CsCoVF6 (P-1) by r2SCAN+U => main component V_zz of the EFG tensor at Cs -1.01 ×10²¹ V/m², (V_xx − V_yy)/V_zz at the Cs site 0.73, magnitude of the Cs quadrupole coupling constant 0.083 MHz, highest ν_NQR(Cs) 0.017 MHz
Au4ZnSn (P2/m) by DFT (r2SCAN) => main component V_zz of the EFG tensor at Zn -4.06 ×10²¹ V/m², (V_xx − V_yy)/V_zz at the Zn site 0.34, magnitude of the Zn quadrupole coupling constant 12.0 MHz, highest ν_NQR(Zn) 3.51 MHz, main component V_zz of the EFG tensor at Sn -10.9 ×10²¹ V/m², (V_xx − V_yy)/V_zz at the Sn site 0.03
Cu2InAlS4 (I-4), indium-site tin (SnIn), in the growth regime where the defect forms most readily by r2SCAN with HSE06 band edges => E_form at the VBM (q = +1) -0.42 eV, E_form at the VBM (q = 0) 0.90 eV, E_form at the VBM (q = -1) 2.62 eV
O-Hf-Si glass (16.7 at.% Hf and 16.7 at.% Si, balance O), carbon interstitial defect (C_i), site average by DFT (r2SCAN) (remark: the same calculation in HSE06 failed its lab check; a learned potential made the glass) => (0/2+) charge transition level above the VBM 2.43 eV, (2-/0) charge transition level above the VBM 3.06 eV, (3-/-) charge transition level above the VBM 3.56 eV, (-/2+) charge transition level above the VBM 2.60 eV, (3-/0) charge transition level above the VBM 3.35 eV
AlN (F-43m) by DFT (r2SCAN) => rms deviation of nitrogen atoms from their equilibrium positions along one axis at 0 K 4.8 pm, rms deviation of nitrogen atoms from their equilibrium positions along one axis at 300 K 5.9 pm, rms deviation of aluminum atoms from their equilibrium positions along one axis at 0 K 4.2 pm, rms deviation of aluminum atoms from their equilibrium positions along one axis at 300 K 5.6 pm
C32H20Cl4F6N4NiS2 (P-1) by r2SCAN+rVV10 => 2p orbital population per F atom (occupied states) 4.9, DOS-weighted average of E − E_VBM over occupied F 2p states -7.45 eV
Ni4Rh3Ir2 (C2/m) by DFT (r2SCAN) => mean Ni Bader volume 10.6 Å^3, mean Rh Bader volume 14.0 Å^3, mean Ir Bader volume 15.0 Å^3
germanium carbide (P3m1), (0001) biaxial strain, ε = -1% by GFN1-xTB (tight binding) (remark: doubtful: it relaxed to a cell whose proportions differ from the given one's by over 8%) => mean atomic volume 13.0 Å^3/atom
ScInO (R-3m) by DFT (r2SCAN) => formation energy -2.23 eV atom⁻¹
AmZrF6 (Cmme) by DFT (r2SCAN) => absolute local spin moment on Am including SOC 6.13 μB, net spin moment μ_S from a spin-orbit calculation 6.87 μB per formula unit
Tl3ScSb2Se6 (C2/m) by r2SCAN+rVV10 => calculated energy gap 0.78 eV
U2(C2O4)F6·2H2O (C2/c) by r2SCAN+U => energy above the convex hull 4 meV per atom, volumetric mass density 5.25 g/cm³
Y6AuIn5 (Cmmm) by DFT (r2SCAN) (remark: metallic, and in good metals electrons carry most of the heat) => Pugh ratio (K/G) 3.18, compressional wave velocity 3.68 km s⁻¹, shear sound velocity 1.73 km s⁻¹, Debye velocity 1.95 km s⁻¹, Debye temp. 196 K, theoretical minimum κ_L 0.45 W/(m·K)
Ag2MnInSe4 (I-4), at 300 K by r2SCAN+rVV10 => median phonon MFP for thermal transport 21 nm, median heat-carrier speed 1.3 km s⁻¹, median τ_ph (heat carriers) 17 ps
LuAgOS (Cmme), at the lattice parameters of LuAuOS by SevenNet-0 (machine-learned potential) => lowest ω_opt(Γ) (< 0 if imaginary) -28.29 cm-1
NaNiPdO4 (Imma) by r2SCAN+U shifted to the HSE06 gap => calculated energy difference ΔE (absorption onset minus band gap) 0.39 eV, absorption threshold for vertical transitions at α = 10 μm⁻¹ 2.81 eV, α_dir(589 nm) 0.13 per μm, ideal PCE at 0.5 μm absorber thickness (direct transitions only) 14.5 %
Pd3AuSn2 (P-3m1) by DFT (r2SCAN) => ε_1 at 633 nm -7.1, imaginary part of the dielectric function at 633 nm 12
Ca8Sb5Te (I-4) by r2SCAN+rVV10 (remark: metallic, and in good metals electrons carry most of the heat) => Pugh ratio (K/G) 1.82, compressional wave velocity 4.22 km s⁻¹, shear sound velocity 2.37 km s⁻¹, Debye velocity 2.64 km s⁻¹, Debye temp. 253 K, theoretical minimum κ_L 0.52 W/(m·K)
Ir8Li3ZnGe4 (I4/mmm) by r2SCAN+SOC => calculated energy gap 0.00 eV
diamond-cubic germanium (Fd-3m), sulfur–hydrogen complex (S_Ge–H_i) by DFT (r2SCAN) => binding energy of the complex ((S_Ge–H_i)^+ formed from S_Ge^0 + H_i^+, positive if bound) 1.65 eV
Gd3Bi5O12 (I-43m) by hybrid DFT (HSE06) => calculated smallest direct gap 3.86 eV, calculated band gap with SOC 3.76 eV
Cs2SnCl2At2 (I4/mmm) by PET-MAD-S 1.6 (machine-learned potential) => mean atomic volume 44.0 Å^3/atom
orthorhombic ZrGe2(021) on top of cubic ZrOS(110) by r2SCAN+rVV10 (remark: this method failed a lab check: work of separation) => ideal work of separation 0.90 J/m2
Cs2SrI2Cl2 (I4/mmm) by r2SCAN shifted to the HSE06 gap with spin–orbit coupling => absorption threshold for vertical transitions at α = 1 μm⁻¹ 5.05 eV, calculated energy difference ΔE (absorption onset minus band gap) 0.09 eV, absorption threshold for vertical transitions at α = 10 μm⁻¹ 5.64 eV, α_dir(589 nm) 0.00 per μm, ideal PCE at 0.5 μm absorber thickness (direct transitions only) 0.0 %